1. Al₂SbP [I4̄2d], (102) slab: r2SCAN+rVV10 surface energy per unit area 0.9 J m⁻²
2. CdHg₂ZnS₄ [I4̄2m], (100) slab, 11.5 Å thick film: SevenNet-0 (machine-learned potential) surface energy per unit area 0.6 J m⁻²
3. TiTa₂C₂ [C2/c], (101̄) slab: DFT (r2SCAN) surface energy per unit area 2.1 J m⁻²
4. AgVO₃ [Fmmm], (010) slab: DFT (r2SCAN) surface energy per unit area 0.1 J m⁻²
5. La₂GaAlN₄ [I4̄], (110) slab: DFT (r2SCAN) surface energy per unit area 1.1 J m⁻²
6. CsRb₃Cd₄Cl₁₂ [Pm], (010) slab: r2SCAN+rVV10 surface energy per unit area 0.3 J m⁻²
7. SnGe2N2 [Cmc21], (510) surface: DFT (r2SCAN) surface energy per unit area 1.1 J m⁻²
8. Be₂Zr [P6/mmm], (101̄1) slab, 9.2 Å thick film: HISS (remark: doubtful: it includes the strain energy of another functional's geometry) surface energy per unit area 2.0 J m⁻²
9. Sc2Te3 [P21/m], (10-1) surface, ending in Te over Te and Sc: r2SCAN+rVV10 surface energy per unit area 0.3 J m⁻²
10. Sc₃InN₂ [P6₃/mmc], (101̄1) slab: DFT (r2SCAN) surface energy per unit area 1.5 J m⁻²
11. Y₂NiIn₈ [P4/mmm], (100) slab, without spin polarization: DFT (r2SCAN) surface energy per unit area 0.8 J m⁻²
12. pyrochlore Y₂Ti₂O₇, (100) slab, outermost layer a half layer of Y₂Ti₂, subsurface O: DFT (r2SCAN) surface energy per unit area 1.8 J m⁻²